Calculated properties

| compound | symmetry | theory | result |
|---|---|---|---|
| tetragonal Pb2TiVO6 | P4/mmm, tetragonal | DFT (PBE) | volume of the unit cell 122.4 Å³; number of formula units Z 1 |
| Sc5In2N7 | I4/mmm | DFT (PBEsol) | volume of the unit cell 325.4 Å³; number of atoms in the cell 28 |
| orthorhombic VCo2NiSi2 | Pmn21, orthorhombic | SevenNet-l3i5 (machine-learned potential) | volume of the unit cell (Z = 2) 140.0 Å³ |
| triclinic Zn2SnSiBiAs3 | P1, triclinic | DFT (r2SCAN) | volume of the unit cell 203.0 Å³; number of atoms in the cell 8 |
| chalcopyrite ZnGeAs2 | I-42d, tetragonal | DFT (r2SCAN) | volume of the unit cell (Z = 4) 359.5 Å³; volume per atom 22.47 Å³ |
| tetragonal WNi5Al4 | P4/mmm, tetragonal | PET-OMat-S (machine-learned potential) | volume of the unit cell 122.4 Å³; number of atoms in the cell 10 |
| orthorhombic TiNbSi4 | Amm2, orthorhombic | DFT (PBEsol) | volume of the unit cell 171.3 Å³; number of atoms in the cell 12 |
| monoclinic La5LuBi2O6 | Cm, monoclinic | DFT (PBEsol) | volume of the unit cell (28 atoms) 593.8 Å³ |
| trigonal CaInGeH | P3m1, trigonal | DFT (LDA) | volume of the unit cell (4 atoms) 75.47 Å³; volume per atom 18.87 Å³ |
| tetragonal TiNbTe | P4/nmm, tetragonal | rev-vdW-DF2 | volume of the unit cell (6 atoms) 126.1 Å³ |
| orthorhombic MgCd2STe2 | Imm2, orthorhombic | DFT (PBE) | volume of the unit cell 379.2 Å³; number of atoms in the cell 12 |
| Hf2Ti4NiSb | Pm | PET-OMat-S (machine-learned potential) | volume of the unit cell (8 atoms) 142.4 Å³; volume per atom 17.80 Å³ |
| triclinic CsH3P2O7·H2O | P-1, triclinic | DFT (r2SCAN) | volume of the unit cell (32 atoms) 392.6 Å³ |
| rhombohedral CaBiO3 | R3, rhombohedral | DFT (r2SCAN) | volume of the unit cell (hexagonal axes) 444.2 Å³; number of formula units Z 6 |
| KNi2As2 | I4/mmm | r²SCAN+rVV10 | volume of the unit cell 195.4 Å³; number of formula units Z 2 |
| Ba3CrAsSb2 | Cmce | DFT (PBE) | volume of the unit cell (Z = 8) 2071 Å³; volume per atom 36.98 Å³ |
| monoclinic Al2SnSiO7 | Cm, monoclinic | DFT (r2SCAN) | volume of the unit cell 245.1 Å³; number of atoms in the cell 22; volume per atom 11.14 Å³ |
| trigonal Hg5Se4Te | P3m1, trigonal | Stillinger-Weber (force field) | volume of the unit cell 583.8 Å³; number of atoms in the cell 20 |
| monoclinic GaAt3 | C2/m, monoclinic | DFT (LDA) | volume of the unit cell 598.0 Å³; number of atoms in the cell 16 |
| NaCuMnF6 | P42nm | PBE+U | volume of the unit cell 236.9 Å³; number of formula units Z 2 |
| rhombohedral TaSiCSn | R3m, rhombohedral | DFT (r2SCAN) | volume of the unit cell (hexagonal axes, 12 atoms) 207.8 Å³; volume per atom 17.32 Å³ |
| Rh2Pt4In7Sn | Pm | DFT (PBEsol) | volume of the unit cell (14 atoms) 287.1 Å³; volume per atom 20.50 Å³ |
| hexagonal MnS | P63/mmc, hexagonal | PET-OMat-S (machine-learned potential) | volume of the unit cell 60.40 Å³; number of atoms in the cell 4 |
| chalcopyrite CuBSe2 | I-42d | DFT (r2SCAN) | volume of the unit cell 270.5 Å³; number of formula units Z 4 |